PBE run on SrTcSi [P4/nmm] finished: ρ = 4.69 g/cm3, energy relative to competing phases = 37 meV/atom, cohesion energy = 4.68 eV/atom, electronic DOS g(E_F) = 0.85 per eV per atom
r²SCAN run on Pt2ZrAl [Fm-3m, No. 225] finished: ρ = 12.56 g/cm3, energy relative to competing phases = 177 meV/atom, electronic DOS g(E_F) = 0.53 per eV per atom
r2SCAN+rVV10 run on Rb3(OH)3·2H2O [Imm2, No. 44] finished: ρ = 2.81 g/cm3, energy relative to competing phases = 48 meV/atom, cohesion energy = 3.51 eV/atom
r²SCAN run on YIr2P2 [P4/nmm, No. 129] finished: ρ = 11.08 g/cm3, cohesion energy = 6.12 eV/atom, electronic DOS g(E_F) = 0.31 per eV per atom
r²SCAN run on CaAl2ThO6 [I-42m] finished: ρ = 6.73 g/cm3, cohesion energy = 6.78 eV/atom
r²SCAN run on Mg3Pd2AuH3 [P2/m] finished: ρ = 7.34 g/cm3, energy relative to competing phases = 43 meV/atom, cohesion energy = 3.05 eV/atom, electronic DOS g(E_F) = 0.19 per eV per atom
r²SCAN run on MnFeS2 [Pmc2_1, No. 26] finished: ρ = 3.60 g/cm3, energy relative to competing phases = 38 meV/atom, cohesion energy = 4.25 eV/atom
r2SCAN+rVV10 run on Y2TeI2 [P-3m1] finished: ρ = 5.45 g/cm3, cohesion energy = 4.33 eV/atom, electronic DOS g(E_F) = 0.45 per eV per atom
r²SCAN run on TiNi6Si [Fm-3m, No. 225] finished: ρ = 8.17 g/cm3, cohesion energy = 5.06 eV/atom, electronic DOS g(E_F) = 0.252 per eV per atom
PBE run on La5Pt2As [I4/mcm] finished: ρ = 8.51 g/cm3, cohesion energy = 5.34 eV/atom, electronic DOS g(E_F) = 0.86 per eV per atom
r2SCAN+U run on CrOsO4 [P2_1/c, No. 14] finished: ρ = 8.11 g/cm3
r2SCAN+rVV10 run on NaF2 [C2/m, No. 12] finished: ρ = 2.61 g/cm3, cohesion energy = 2.97 eV/atom
PBE run on InRhS2 [R3m, No. 160] finished: ρ = 5.85 g/cm3, energy relative to competing phases = 152 meV/atom, cohesion energy = 3.92 eV/atom, electronic DOS g(E_F) = 0.37 per eV per atom
PBE run on K4WZnP4 [I222, No. 23] finished: ρ = 3.09 g/cm3, energy relative to competing phases = 25 meV/atom, cohesion energy = 3.12 eV/atom
r²SCAN run on La3Mn2Al3O12 [R3] finished: ρ = 6.21 g/cm3, energy relative to competing phases = 58 meV/atom, cohesion energy = 6.34 eV/atom
r2SCAN+rVV10 run on MgVO2 [P-3m1, No. 164] finished: ρ = 4.68 g/cm3, cohesion energy = 5.75 eV/atom